We ran r2SCAN and r2SCAN+rVV10 on HgCdTe2 (Cm) and found that its highest LO frequency of the IR-active modes is 157 cm-1.
When Cu2CdGeTeS3 (Cm) is calculated with r2SCAN, the highest LO frequency of the IR-active modes is 365 cm-1.
We ran r2SCAN and HSE06 on CaCuMgF6 (P-31c) and found that its highest LO frequency of the IR-active modes is 558 cm-1.
We ran r2SCAN and r2SCAN+rVV10 on TlTmS2 (R-3m) and found that its highest LO frequency of the IR-active modes is 296 cm-1.
We ran r2SCAN on Ba5Bi2O10 (Cc) and found that its highest LO frequency of the IR-active modes is 630 cm-1.
When Ba(H2PO2)2 (Ccce) is calculated with r2SCAN and r2SCAN+rVV10, the highest LO frequency of the IR-active modes is 2429 cm-1.
When BaSi4O9 (P-6c2) is calculated with r2SCAN, the highest LO frequency of the IR-active modes is 1139 cm-1.
When Sr4Mn3O8Cl2 (I4/mmm) is calculated with r2SCAN+U and HSE06, the highest LO frequency of the IR-active modes is 707 cm-1.
We ran r2SCAN+U and HSE06 on In3CrF6 (R-3) and found that its highest LO frequency of the IR-active modes is 523 cm-1.
We ran r2SCAN and r2SCAN+rVV10 on ZrOF2 (Pca2_1) and found that its highest LO frequency of the IR-active modes is 802 cm-1.
We ran r2SCAN and r2SCAN+rVV10 on Cu2CrSe4 (I-42m) and found that its highest LO frequency of the IR-active modes is 378 cm-1.
When RbMnBr3 (P63/mmc) is calculated with r2SCAN+U+rVV10 and HSE06, the highest LO frequency of the IR-active modes is 220 cm-1.
When Na4CoO4 (P-1) is calculated with r2SCAN+U and HSE06, the highest LO frequency of the IR-active modes is 723 cm-1.
When zinc-blende AlP (F-43m) is calculated with r2SCAN, the highest LO frequency of the IR-active modes is 500 cm-1. In experiments on it, the zone-centre LO phonon is 15.03 THz.
We ran r2SCAN on PbC4NH5S2 (P-1) and found that its highest LO frequency of the IR-active modes is 3474 cm-1.
We ran r2SCAN+U and HSE06 on Sr3CaCoO6 (R-3c) and found that its highest LO frequency of the IR-active modes is 592 cm-1.